First-principles data

With DFT-r2SCAN, we obtain for AlRhTi (P6$_3$/mmc) a PDOS(E$_F$) of titanium 3d orbitals per eV per atom of Ti of 0.67, a PDOS(E$_F$) of rhodium 4d orbitals per eV per atom of Rh of 0.32 and a PDOS(E$_F$) of aluminum 3p orbitals per eV per atom of Al of 0.20.

Calculations on In$_3$CuCa$_6$ (P2$_1$/m) with DFT-r2SCAN yield a PDOS(E$_F$) of calcium 3d orbitals per eV per atom of Ca of 0.35, a PDOS(E$_F$) of copper 3d orbitals per eV per atom of Cu of 0.058, a PDOS(E$_F$) of indium 5s orbitals per eV per atom of In of 0.018 and a PDOS(E$_F$) of indium 5p orbitals per eV per atom of In of 0.26.

Calculations on Ca2Ni2Ge2N (C2/m) with DFT-r2SCAN yield a PDOS(E$_F$) of calcium 3d orbitals per eV per atom of Ca of 0.28, a PDOS(E$_F$) of nickel 3d orbitals per eV per atom of Ni of 0.79, a PDOS(E$_F$) of germanium 4s orbitals per eV per atom of Ge of 0.042, a PDOS(E$_F$) of germanium 4p orbitals per eV per atom of Ge of 0.46 and a PDOS(E$_F$) of nitrogen 2p orbitals per eV per atom of N of 0.56.

With DFT-r2SCAN, we obtain for CaAu2In (P63/mmc) a PDOS(E$_F$) of calcium 3d orbitals per eV per atom of Ca of 0.29, a PDOS(E$_F$) of gold 5d orbitals per eV per atom of Au of 0.058, a PDOS(E$_F$) of indium 5s orbitals per eV per atom of In of 0.057 and a PDOS(E$_F$) of indium 5p orbitals per eV per atom of In of 0.66.

With DFT-r2SCAN, we obtain for ZnPd$_4$Ti$_2$Mg (R-3m) a PDOS(E$_F$) of titanium 3d orbitals per eV per atom of Ti of 1.54, a PDOS(E$_F$) of palladium 4d orbitals per eV per atom of Pd of 0.30 and a PDOS(E$_F$) of zinc 3d orbitals per eV per atom of Zn of 0.007.

Calculations on RuAg$_3$Br$_6$Cl$_2$ (C2/m) with r2SCAN+rVV10 yield a PDOS(E$_F$) of silver 4d orbitals per eV per atom of Ag of 0.42, a PDOS(E$_F$) of ruthenium 4d orbitals per eV per atom of Ru of 0.84, a PDOS(E$_F$) of bromine 4p orbitals per eV per atom of Br of 0.26 and a PDOS(E$_F$) of chlorine 3p orbitals per eV per atom of Cl of 0.47.

Calculations on Y3RhPt (P21/c) with DFT-r2SCAN yield a PDOS(E$_F$) of yttrium 4d orbitals per eV per atom of Y of 0.79, a PDOS(E$_F$) of rhodium 4d orbitals per eV per atom of Rh of 0.22 and a PDOS(E$_F$) of platinum 5d orbitals per eV per atom of Pt of 0.12.

Calculations on HfScBa$_2$Se$_6$ (Fm-3m) with r2SCAN+rVV10 yield a PDOS(E$_F$) of barium 5d orbitals per eV per atom of Ba of 0.076, a PDOS(E$_F$) of scandium 3d orbitals per eV per atom of Sc of 0.009, a PDOS(E$_F$) of hafnium 5d orbitals per eV per atom of Hf of 0.010 and a PDOS(E$_F$) of selenium 4p orbitals per eV per atom of Se of 0.56.

Calculations on 9R-IrBaO$_3$ (R-3m) with DFT-r2SCAN yield a PDOS(E$_F$) of barium 5d orbitals per eV per atom of Ba of 0.061, a PDOS(E$_F$) of iridium 5d orbitals per eV per atom of Ir of 1.04 and a PDOS(E$_F$) of oxygen 2p orbitals per eV per atom of O of 0.27.

Calculations on Rh$_3$CaP$_2$ (C2/m) with DFT-r2SCAN yield a PDOS(E$_F$) of calcium 3d orbitals per eV per atom of Ca of 0.16, a PDOS(E$_F$) of rhodium 4d orbitals per eV per atom of Rh of 0.41 and a PDOS(E$_F$) of phosphorus 3p orbitals per eV per atom of P of 0.23.

With DFT-r2SCAN, we obtain for NbMg$_{14}$Sb (P-6m2) a PDOS(E$_F$) of niobium 4d orbitals per eV per atom of Nb of 1.48, a PDOS(E$_F$) of antimony 5s orbitals per eV per atom of Sb of 0.021 and a PDOS(E$_F$) of antimony 5p orbitals per eV per atom of Sb of 0.38.

Calculations on Al$_4$Au$_3$Y$_2$Si (P-4m2) with DFT-r2SCAN yield a PDOS(E$_F$) of yttrium 4d orbitals per eV per atom of Y of 0.63, a PDOS(E$_F$) of gold 5d orbitals per eV per atom of Au of 0.074, a PDOS(E$_F$) of aluminum 3p orbitals per eV per atom of Al of 0.25 and a PDOS(E$_F$) of silicon 3p orbitals per eV per atom of Si of 0.19.

Calculations on La$_2$CaSi$_6$ (P6/mmm) with DFT-r2SCAN yield a PDOS(E$_F$) of calcium 3d orbitals per eV per atom of Ca of 0.30, a PDOS(E$_F$) of lanthanum 5d orbitals per eV per atom of La of 0.56, a PDOS(E$_F$) of lanthanum 4f orbitals per eV per atom of La of 0.24 and a PDOS(E$_F$) of silicon 3p orbitals per eV per atom of Si of 0.36.

With DFT-r2SCAN, we obtain for Zn$_3$AgCa$_2$ (Cm) a PDOS(E$_F$) of calcium 3d orbitals per eV per atom of Ca of 0.65, a PDOS(E$_F$) of silver 4d orbitals per eV per atom of Ag of 0.035 and a PDOS(E$_F$) of zinc 3d orbitals per eV per atom of Zn of 0.005.

Calculations on Ir$_5$W$_4$Ta (P4/mmm) with DFT-r2SCAN yield a PDOS(E$_F$) of tantalum 5d orbitals per eV per atom of Ta of 0.62, a PDOS(E$_F$) of tungsten 5d orbitals per eV per atom of W of 0.52 and a PDOS(E$_F$) of iridium 5d orbitals per eV per atom of Ir of 0.29.

With DFT-r2SCAN, we obtain for SrAu2In (P63/mmc) a PDOS(E$_F$) of strontium 4d orbitals per eV per atom of Sr of 0.35, a PDOS(E$_F$) of gold 5d orbitals per eV per atom of Au of 0.066, a PDOS(E$_F$) of indium 5s orbitals per eV per atom of In of 0.062 and a PDOS(E$_F$) of indium 5p orbitals per eV per atom of In of 0.75.

Calculations on Cu$_3$PF$_{12}$ (Im-3m) with DFT-r2SCAN yield a PDOS(E$_F$) of copper 3d orbitals per eV per atom of Cu of 2.12, a PDOS(E$_F$) of phosphorus 3p orbitals per eV per atom of P of 0.025 and a PDOS(E$_F$) of fluorine 2p orbitals per eV per atom of F of 0.13.

Calculations on TbAg2Si2 (I4/mmm) with DFT-r2SCAN yield a PDOS(E$_F$) of terbium 5d orbitals per eV per atom of Tb of 0.38, a PDOS(E$_F$) of silver 4d orbitals per eV per atom of Ag of 0.043 and a PDOS(E$_F$) of silicon 3p orbitals per eV per atom of Si of 0.19.

With DFT-r2SCAN, we obtain for IrV (Cmmm) a PDOS(E$_F$) of vanadium 3d orbitals per eV per atom of V of 0.75 and a PDOS(E$_F$) of iridium 5d orbitals per eV per atom of Ir of 0.25.

With DFT-r2SCAN, we obtain for GaPd$_2$Tb (Pnma) a PDOS(E$_F$) of terbium 5d orbitals per eV per atom of Tb of 0.68, a PDOS(E$_F$) of palladium 4d orbitals per eV per atom of Pd of 0.20, a PDOS(E$_F$) of gallium 4s orbitals per eV per atom of Ga of 0.066 and a PDOS(E$_F$) of gallium 4p orbitals per eV per atom of Ga of 0.64.

With DFT-r2SCAN, we obtain for IrNiTa (C2/m) a PDOS(E$_F$) of tantalum 5d orbitals per eV per atom of Ta of 0.52, a PDOS(E$_F$) of nickel 3d orbitals per eV per atom of Ni of 0.66 and a PDOS(E$_F$) of iridium 5d orbitals per eV per atom of Ir of 0.21.

Calculations on Ga$_3$PdLa$_3$Ge$_2$ (P-62m) with DFT-r2SCAN yield a PDOS(E$_F$) of lanthanum 5d orbitals per eV per atom of La of 0.60, a PDOS(E$_F$) of lanthanum 4f orbitals per eV per atom of La of 0.064, a PDOS(E$_F$) of palladium 4d orbitals per eV per atom of Pd of 0.25, a PDOS(E$_F$) of gallium 4s orbitals per eV per atom of Ga of 0.049, a PDOS(E$_F$) of gallium 4p orbitals per eV per atom of Ga of 0.24 and a PDOS(E$_F$) of germanium 4s orbitals per eV per atom of Ge of 0.026.

With DFT-r2SCAN, we obtain for Cu$_2$Pt$_5$Ni$_2$ (C2/m) a PDOS(E$_F$) of nickel 3d orbitals per eV per atom of Ni of 1.71, a PDOS(E$_F$) of platinum 5d orbitals per eV per atom of Pt of 0.92 and a PDOS(E$_F$) of copper 3d orbitals per eV per atom of Cu of 0.30.

With r2SCAN+rVV10, we obtain for Ba2Pd3AgSb4 (P-4m2) a PDOS(E$_F$) of barium 5d orbitals per eV per atom of Ba of 0.34, a PDOS(E$_F$) of palladium 4d orbitals per eV per atom of Pd of 0.31, a PDOS(E$_F$) of silver 4d orbitals per eV per atom of Ag of 0.086, a PDOS(E$_F$) of antimony 5s orbitals per eV per atom of Sb of 0.042 and a PDOS(E$_F$) of antimony 5p orbitals per eV per atom of Sb of 0.53.

With DFT-r2SCAN, we obtain for Mo$_3$Zr$_2$Ge$_4$ (P2$_1$/c) a PDOS(E$_F$) of zirconium 4d orbitals per eV per atom of Zr of 0.63, a PDOS(E$_F$) of molybdenum 4d orbitals per eV per atom of Mo of 1.24, a PDOS(E$_F$) of germanium 4s orbitals per eV per atom of Ge of 0.009 and a PDOS(E$_F$) of germanium 4p orbitals per eV per atom of Ge of 0.12.

With DFT-r2SCAN, we obtain for IrRhHf$_2$Ge$_2$ (Pmc2$_1$) a PDOS(E$_F$) of hafnium 5d orbitals per eV per atom of Hf of 0.85, a PDOS(E$_F$) of rhodium 4d orbitals per eV per atom of Rh of 0.66, a PDOS(E$_F$) of iridium 5d orbitals per eV per atom of Ir of 0.65, a PDOS(E$_F$) of germanium 4s orbitals per eV per atom of Ge of 0.014 and a PDOS(E$_F$) of germanium 4p orbitals per eV per atom of Ge of 0.26.

Calculations on AgNiCa (Imma) with DFT-r2SCAN yield a PDOS(E$_F$) of calcium 3d orbitals per eV per atom of Ca of 0.25, a PDOS(E$_F$) of nickel 3d orbitals per eV per atom of Ni of 0.46 and a PDOS(E$_F$) of silver 4d orbitals per eV per atom of Ag of 0.050.

With DFT-r2SCAN, we obtain for GaVTiC (P-6m2) a PDOS(E$_F$) of titanium 3d orbitals per eV per atom of Ti of 0.74, a PDOS(E$_F$) of vanadium 3d orbitals per eV per atom of V of 0.89, a PDOS(E$_F$) of gallium 4s orbitals per eV per atom of Ga of 0.009, a PDOS(E$_F$) of gallium 4p orbitals per eV per atom of Ga of 0.13 and a PDOS(E$_F$) of carbon 2p orbitals per eV per atom of C of 0.031.

Calculations on ThLa$_2$ (I4/mmm) with DFT-r2SCAN yield a PDOS(E$_F$) of lanthanum 5d orbitals per eV per atom of La of 0.79, a PDOS(E$_F$) of lanthanum 4f orbitals per eV per atom of La of 0.087, a PDOS(E$_F$) of thorium 6d orbitals per eV per atom of Th of 0.55 and a PDOS(E$_F$) of thorium 5f orbitals per eV per atom of Th of 0.25.

Calculations on In$_2$Au$_5$ (C2/c) with DFT-r2SCAN yield a PDOS(E$_F$) of gold 5d orbitals per eV per atom of Au of 0.077, a PDOS(E$_F$) of indium 5s orbitals per eV per atom of In of 0.14 and a PDOS(E$_F$) of indium 5p orbitals per eV per atom of In of 0.34.

With DFT-r2SCAN, we obtain for ZrMg$_2$Sc$_4$ (Cmmm) a PDOS(E$_F$) of scandium 3d orbitals per eV per atom of Sc of 0.94 and a PDOS(E$_F$) of zirconium 4d orbitals per eV per atom of Zr of 1.19.

Calculations on CaMgAu2Zn2 (P-3m1) with DFT-r2SCAN yield a PDOS(E$_F$) of calcium 3d orbitals per eV per atom of Ca of 0.42, a PDOS(E$_F$) of gold 5d orbitals per eV per atom of Au of 0.051 and a PDOS(E$_F$) of zinc 3d orbitals per eV per atom of Zn of 0.005.